Simulation summary

Formula & Space group & Functional & Calculated smallest direct gap [eV] \\
\hline
Cs$_{2}$GaVCl$_{6}$ & Fm-3m, no. 225 & HSE & 2.07 \\